Calculated properties

Task: estimate the DFT (r2SCAN) result for the (112) surface of Pd6InBi (space group P4/mmm).
Answer: adsorption energy of C by r2SCAN 2.803 eV, adsorption energy of CH3 by r2SCAN 0.86 eV and adsorption energy of C less that of CH3 by r2SCAN 1.94 eV